Task: estimate the r²SCAN result for AuGaNb2 (P4/mmm, tetragonal).
Answer: energy width ΔE of the hyperbolic window 0.00 eV and average imaginary part of the interband relative permittivity (800–2500 nm) 39

Task: estimate the r²SCAN result for AgGa4Pd3Y2 (P-4m2, tetragonal).
Answer: energy width ΔE of the hyperbolic window 0.00 eV and average imaginary part of the interband relative permittivity (800–2500 nm) 41

Task: estimate the r²SCAN result for BCo4Tm (P6/mmm, hexagonal).
Answer: energy width ΔE of the hyperbolic window 0.00 eV and average imaginary part of the interband relative permittivity (800–2500 nm) 48

Task: estimate the r²SCAN result for Mg2NSb (P6_3/mmc, hexagonal).
Answer: energy width ΔE of the hyperbolic window 1.45 eV and average imaginary part of the interband relative permittivity (800–2500 nm) 0.75